ordered Mg0.8Zn0.2O (I4/m), substitutional chromium on the magnesium site by r²SCAN, against HSE06's band edges => position of the defect's donor level below E_CBM 0.75 eV, depth of the deepest Cr level 0.80 eV
CaNb4O8 (Cm) by Meep, on r²SCAN => extinction ratio of the wire-grid polariser at a wavelength of 365 nm 12.3 dB, wire-grid transmittance T at λ = 365 nm 71 %